When trigonal LaCrSeO6 (space group P-31c) is calculated with r2SCAN+U, the Cv (T = 50 K) is 24.3 J/(mol K), the Cv (T = 100 K) is 59.4 J/(mol K), the Cv (T = 200 K) is 123.3 J/(mol K), the Cv (T = 298 K) is 162.9 J/(mol K), the Cv (T = 600 K) is 205.2 J/(mol K) and the Cv (T = 1000 K) is 216.9 J/(mol K).

We ran DFT (r2SCAN) on orthorhombic YNiAl2 intermetallic (space group Cmcm) and found that its Cv (T = 50 K) is 17.2 J/(mol K), its Cv (T = 100 K) is 50.0 J/(mol K), its Cv (T = 200 K) is 80.8 J/(mol K), its Cv (T = 298 K) is 90.4 J/(mol K), its Cv (T = 600 K) is 97.2 J/(mol K) and its Cv (T = 1000 K) is 98.8 J/(mol K).

We ran DFT (r2SCAN) on tetragonal Zr2FeNiSb2 (zirconium iron nickel antimonide) (space group I-42d) and found that its Cv (T = 50 K) is 30.6 J/(mol K), its Cv (T = 100 K) is 87.0 J/(mol K), its Cv (T = 200 K) is 128.4 J/(mol K), its Cv (T = 298 K) is 139.8 J/(mol K), its Cv (T = 600 K) is 147.0 J/(mol K) and its Cv (T = 1000 K) is 148.8 J/(mol K).

When rhombohedral strontium hafnate (SrHfO3) (space group R-3) is calculated with DFT (r2SCAN), the Cv (T = 50 K) is 20.0 J/(mol K), the Cv (T = 100 K) is 47.0 J/(mol K), the Cv (T = 200 K) is 82.5 J/(mol K), the Cv (T = 298 K) is 100.5 J/(mol K), the Cv (T = 600 K) is 117.5 J/(mol K) and the Cv (T = 1000 K) is 122.0 J/(mol K). When SrHfO3 (Pnma) is measured, the heat capacity is 103.9 J/(mol K) (300 K).